At the r²SCAN level, Sc12PdIn3 (P4/mmm) shows a shear modulus of 33.3 GPa, a Young's modulus E of 85.9 GPa, a Poisson ratio (ν) of 0.29, a crystallographic density D_x of 4.57 g cm⁻³, a K of 67.7 GPa and an A_U of 0.98. According to r²SCAN, Sc4AlC2Bi (P-6m2) has a shear modulus of 60.8 GPa, a Young's modulus E of 150 GPa, a Poisson ratio (ν) of 0.24, a crystallographic density D_x of 5.00 g cm⁻³, a K of 94.8 GPa and an A_U of 0.14. According to r²SCAN, Fe4Rh3Pt2 (C2/m) has a shear modulus of 65.8 GPa, a Young's modulus E of 179 GPa, a Poisson ratio (ν) of 0.36, a crystallographic density D_x of 12.3 g cm⁻³, a K of 216 GPa and an A_U of 3.0. At the r²SCAN+D4 level, ordered TaTe0.25SeS0.75 (R3m) shows a shear modulus of 24 GPa and a Young's modulus E of 59 GPa. At the r²SCAN level, Au2MnSn (P4/mmm) shows a shear modulus of 17.2 GPa, a Young's modulus E of 48.9 GPa, a Poisson ratio (ν) of 0.42, a crystallographic density D_x of 12.5 g cm⁻³, a K of 100 GPa and an A_U of 3.5. At the r²SCAN level, Ag2GeF6 (P21/c) shows a shear modulus of 4.2 GPa, a Young's modulus E of 11.1 GPa, a Poisson ratio (ν) of 0.32, a crystallographic density D_x of 5.22 g cm⁻³, a K of 8.0 GPa and an A_U of 2.9. According to r²SCAN, SrMgSi (Pnma) has a shear modulus of 35.8 GPa, a Young's modulus E of 85.2 GPa, a Poisson ratio (ν) of 0.19, a crystallographic density D_x of 3.05 g cm⁻³, a K of 44.5 GPa and an A_U of 0.70. According to r²SCAN+U, Ba2CoB6O12 (R-3) has a shear modulus of 32.5 GPa, a Young's modulus E of 84.5 GPa, a Poisson ratio (ν) of 0.30, a crystallographic density D_x of 4.07 g cm⁻³, a K of 64.0 GPa and an A_U of 3.6. At the r²SCAN+U level, Sr3FeRhO6 (R-3c) shows a shear modulus of 68.0 GPa, a Young's modulus E of 173 GPa, a Poisson ratio (ν) of 0.27, a crystallographic density D_x of 5.88 g cm⁻³, a K of 126 GPa and an A_U of 0.25. According to r²SCAN+rVV10, Ba8IrAu2 (C2/m) has a shear modulus of 5.5 GPa, a Young's modulus E of 14.4 GPa, a Poisson ratio (ν) of 0.31, a crystallographic density D_x of 5.13 g cm⁻³, a K of 12.1 GPa and an A_U of 0.82. At the r²SCAN+rVV10 level, BaCuInSe3 (Cmcm) shows a shear modulus of 23.1 GPa, a Young's modulus E of 60.4 GPa, a Poisson ratio (ν) of 0.31, a crystallographic density D_x of 6.23 g cm⁻³, a K of 51.6 GPa and an A_U of 0.42. According to r²SCAN, Cu2SiSe3 (Cc) has a shear modulus of 31.7 GPa, a Young's modulus E of 82.9 GPa, a Poisson ratio (ν) of 0.31, a crystallographic density D_x of 5.25 g cm⁻³, a K of 71.8 GPa and an A_U of 0.73. When it is measured, the density is 5.237 g/cm³ (β, monoclinic, X-ray density).